Computed values

formula, space group, functional, result
TaNb3C4, "I4/mmm, No. 139", r2SCAN, conventional cell volume 179.4 Å³; number of formula units Z 2; volume per atom 11.21 Å³
Zr2FePtSb2, "I-42d, No. 122", r2SCAN, unit cell volume 484.7 Å³; number of atoms in the cell 24
CdAl2GeN4, Pc, r2SCAN, cell volume V 186.9 Å³; number of formula units Z 2
Zr3Si3N8, "Pm, No. 6", PBE, unit cell volume 190.9 Å³; number of formula units Z 1
Sc5HfRu6, Immm, r2SCAN, unit cell volume (Z = 2) 392.6 Å³
NbMoSeTe3, P-6m2, BEEF-vdW, volume of the conventional unit cell (12 atoms) 315.0 Å³
In3GaAlSb5, "Imm2, No. 44", r2SCAN, volume of the unit cell 653.6 Å³; number of formula units Z 2
Sc4CuAg5, "Cmmm, No. 65", MACE-MPA-0 (machine-learned potential), cell volume V 382.6 Å³; number of atoms in the cell 20
CeMoO4Cl, "Pc, No. 7", PBE, cell volume V 448.6 Å³; number of formula units Z 4
AuCuIn2Te4, "I-42m, No. 121", TM, unit cell volume 495.7 Å³; number of atoms in the cell 16; volume per atom 30.98 Å³
CuAu-I ordered InGaAs2, -, LDA, unit-cell volume 98.30 Å³; number of formula units Z 1
Ta4Mo, I4/mmm, PET-OMAD-S (machine-learned potential), unit-cell volume 171.2 Å³; number of atoms in the cell 10
Sc4SnO2Se, "P-6m2, No. 187", r2SCAN+SOC, cell volume V 128.1 Å³; number of atoms in the cell 8
Mg2La8In, C2/m, PET-OMat-S (machine-learned potential), cell volume (Z = 2) 753.9 Å³; volume per atom 34.27 Å³
Fe3GaTe2, P63/mmc, r2SCAN+rVV10, volume of the conventional unit cell 237.0 Å³; number of formula units Z 2
CsRbSnBr2Cl4, I-4m2, PBE, cell volume V 626.2 Å³; number of atoms in the cell 18; volume per atom 34.79 Å³
LaNb3O9, C2/m, PBEsol, volume of the conventional unit cell 623.0 Å³; number of formula units Z 4
Hf2SiAs3, "P-4m2, No. 115", SCAN, volume of the conventional unit cell 106.5 Å³; number of atoms in the cell 6; volume per atom 17.74 Å³
Ba2Cu6In, "P-3m1, No. 164", TM, unit cell volume 175.1 Å³; number of atoms in the cell 9
ScTi3Fe4Sn4, "Pm, No. 6", r2SCAN, unit cell volume (12 atoms) 207.2 Å³
In2Al4N3As3, "P3m1, No. 156", PBEsol, conventional cell volume 212.3 Å³; number of formula units Z 1
Rb2YScSe2S2, P2/m, PBEsol, unit cell volume (Z = 1) 212.7 Å³
Mg3Y2Co2, "P2/m, No. 10", SevenNet-l3i5 (machine-learned potential), volume of the unit cell (Z = 1) 153.2 Å³
CaAlF6, "Fm-3m, No. 225", WC, cell volume V 530.0 Å³; number of formula units Z 4